Simulation summary

PBEsol+DMFT predicts that the (100) surface of VWRu in P4/nmm (4.5 Å film) has a linear specific heat coefficient γ of 9.537 mJ/(mol K²).